Simulation summary

| Crystal | Symmetry | System | Theory | Remark | Result |
|---|---|---|---|---|---|
| Sc₂NiPt₉ | P4/mmm | - | r²SCAN + spin-orbit coupling | - | Ni orbital moment for magnetization along the b axis 0.043 Bohr magnetons; m_orb(Ni) for M ∥ c 0.063 Bohr magnetons |
| Cu(100) [Fm3̄m] on a Ca₄As₂O(001) [I4/mmm] substrate | - | - | r²SCAN+rVV10 | this method failed a lab check: work of separation | work of separation (WoS) 1.28 J/m^2 |
| PdAu₈ (110) surface | I4/mmm | 12.2 Å film | EAM (force field) | - | surface energy γ 1.0 J/m^2 |
| Bi₂FeScO₆ | Pc | - | r²SCAN+U | - | ρ 7.72 g/cm^3; energy relative to competing phases 27 meV atom⁻¹ |
| Al₄SnO₈ | C2/m | - | SevenNet-l3i5 (machine-learned potential) | - | E_f -2.7 eV per atom |
| rock-salt holmium monoselenide | - | - | r²SCAN | - | d_NN(Ho–Se) 2.85 Å |
| double perovskite barium indium niobate | - | O vacancy defect (VO) | DD-RSH-CAM | - | (2+/+) charge transition level above the VBM 3.80 eV; (2+/+) charge transition level below the CBM 2.48 eV; (+/0) charge transition level above the VBM 3.82 eV; (+/0) charge transition level below the CBM 2.46 eV; (0/−) charge transition level above the VBM 4.92 eV; (0/−) charge transition level below the CBM 1.36 eV |
| MoPt2 | Immm | +0.8% biaxial strain in the (100) plane | PET-OMat-S (machine-learned potential) | - | lowest optical-branch frequency at the BZ center (negative for an imaginary mode) 96.72 cm^-1 |
| In6NPSb4 | Pmm2 | - | HSE06 | - | theoretical E_g 0.0 eV |
| ZrSnNi₄ | F4̄3m | at 2.5 GPa | HSE06 | - | lowest optical-branch frequency at the BZ center (negative for an imaginary mode) -103.4 cm^-1 |
| Sr₃CaP₃ | P2₁3 | - | r²SCAN+rVV10 | - | E_f -1.2 eV per atom |
| Sc₂GaB₂ | Pmm2 | - | r²SCAN | - | maximum local moment m_max 0.38 Bohr magnetons; μ_0M_s 0.00 T; Fermi-level spin polarization magnitude 0.00 %; E(lowest non-FM order) − E(FM) -5 meV per magnetic atom |
| BaCaAl₄O₈ | P3̄1m | - | r²SCAN | - | cell volume per atom 13 Å³/atom |
| PtRhF₆ | P1̄ | at 300 K | r²SCAN | - | κ_ph ∥ a 11 W/(m·K); lattice contribution to the b-axis thermal conductivity 9.3 W/(m·K); c-axis phonon thermal conductivity k_ph 14 W/(m·K) |
| Ca₂Ir₃AuGe₄ | P4̄m2 | neutral Au antisite on the Ge site (AuGe) (site 2 of 3), 30-atom cell | r²SCAN | - | mean outward displacement of first-shell atoms from the defect site 0.150 Å; maximum displacement of a host atom from its unrelaxed position 0.154 Å |
| Ti2FePdPt2Al2 | P-4m2 | - | r²SCAN | - | absolute local spin moment on Fe including SOC 2.24 Bohr magnetons |
| CaSb3O4Br3 | I4mm | - | r²SCAN+rVV10 shifted to the HSE06 gap | - | theoretical excess of the optical onset over the energy gap 0.62 eV; direct absorption onset at α = 10 μm⁻¹ 3.65 eV; linear absorption coefficient (direct transitions, 589 nm) 0.62 per μm; ideal solar cell efficiency η (thickness L = 0.5 μm, direct absorption) 13.2 % |
| spinel cadmium thioaluminate | Fd3̄m | - | r²SCAN | - | K/μ 2.44; P-wave velocity V_P 6.18 km s⁻¹; sound velocity v_T (shear mode) 3.18 km s⁻¹; Debye velocity 3.56 km s⁻¹; Debye temperature 394 K; minimal lattice thermal conductivity (k_min) 0.96 W/(m·K) |
| LaV₃O₉ | P2₁/m | at 600 K | r²SCAN | - | median group velocity v_g of the heat carriers in the most thermally resistive direction 1.6 km s⁻¹; median lifetime of the phonons responsible for heat conduction along the hardest heat-flow direction 1.8 ps |
| Ca₃CdBr₈ | R3̄m | - | HSE06 | - | theoretical smallest valence-to-conduction band separation at the same k-point 4.28 eV; theoretical fundamental gap including spin–orbit effects 4.20 eV |
| Mg2SeI2 | - | sheet | HSE06 | - | theoretical largest eigenvalue gap in the neighborhood of the Fermi level 3.520 eV; theoretical energy of the lowest unoccupied state relative to the highest occupied state 3.520 eV |
| HgZn₄Se₄Te | Imm2 | - | PBEsol | - | effective mass of electrons 0.05 m_0 |
| Zr₃CuZn₈ | R3m | - | r²SCAN | - | orbital-resolved DOS at E_F for Zr 4d (eV⁻¹ per Zr atom) 0.88; orbital-resolved DOS at E_F for Cu 3d (eV⁻¹ per Cu atom) 0.10; orbital-resolved DOS at E_F for Zn 3d (eV⁻¹ per Zn atom) 0.010 |
| amorphous Sb25Ge10Se55Te10 | - | - | r²SCAN+rVV10 | a learned potential made the glass | mass density 4.98 g/cm^3 |
| Fe₂AlSi | Fm3̄m | - | r²SCAN | - | wavelength at the reflectance minimum 420 nm; dip reflectance 40 % |
| K₂Co₂PdO₆ | C2/m | - | r²SCAN+U | - | K 3p orbital occupancy per atom 5.9; band center ε_3p − E_VBM of occupied K states -12.87 eV; Co 3d orbital occupancy per atom 7.2; band center ε_3d − E_VBM of occupied Co states -1.91 eV; Pd 4d orbital occupancy per atom 7.9; band center ε_4d − E_VBM of occupied Pd states -3.62 eV |
| H₃OI | R3m | - | r²SCAN+D3(BJ) | without LO-TO splitting | highest optical phonon frequency at Γ 2967 cm^-1 |
| orthorhombic BeSiN2 | Pna21 | electrons | r²SCAN + spin-orbit coupling | - | S (600 K, doping 1e+18 cm⁻³) -555 μV K⁻¹; S (600 K, doping 1e+19 cm⁻³) -358 μV K⁻¹; S (600 K, doping 1e+20 cm⁻³) -175 μV K⁻¹; S (600 K, doping 1e+21 cm⁻³) -87 μV K⁻¹ |
| TiMnB | P6̄2m | - | r²SCAN | - | K_0 194 GPa |
| CoNi₂ | C2/m | - | r²SCAN | - | ρλ along the worst axis 9.41 ×10⁻¹⁶ Ω m²; transport spin polarization 61 % |
| BiAsSe₃ | P2₁/m | p-type transport | HSE06 + spin-orbit coupling | - | maximum PF/τ at 300 K with a Seebeck coefficient of at least 100 μV/K in magnitude 4.9 ×10¹⁰ W/(m K² s) |
| GaO | P-6m2 | - | rev-vdW-DF2 | - | theoretical E_g 0.9 eV |